First-principles data

Within DFT (r2SCAN), TiBiSb in #69 is found to have a Re εr at 633 nm wavelength of 9.4 and an imaginary part of the dielectric constant at a wavelength of 633 nm of 31.
Ba₃MgIn in #63 was studied in DFT (r2SCAN), where its Re εr at 633 nm wavelength equals -2.8 and its imaginary part of the dielectric constant at a wavelength of 633 nm equals 12.
Within DFT (r2SCAN), ScNi2Au in P4/mmm is found to have a Re εr at 633 nm wavelength of -6.4 and an imaginary part of the dielectric constant at a wavelength of 633 nm of 34.
Within DFT (r2SCAN), LaMoPO in P4/nmm is found to have a Re εr at 633 nm wavelength of 13 and an imaginary part of the dielectric constant at a wavelength of 633 nm of 15.
WCuAl₂ in #65 was studied in DFT (r2SCAN), where its Re εr at 633 nm wavelength equals 1.4 and its imaginary part of the dielectric constant at a wavelength of 633 nm equals 18.
Mg5Rh4Cu in P4/mmm was studied in DFT (r2SCAN), where its Re εr at 633 nm wavelength equals -8.6 and its imaginary part of the dielectric constant at a wavelength of 633 nm equals 14.
Within DFT (r2SCAN), MnCo₄Zn₂ in #65 is found to have a Re εr at 633 nm wavelength of -7.1 and an imaginary part of the dielectric constant at a wavelength of 633 nm of 22.
Within DFT (r2SCAN), SrAgAu₁₀ in #47 is found to have a Re εr at 633 nm wavelength of -3.6 and an imaginary part of the dielectric constant at a wavelength of 633 nm of 13.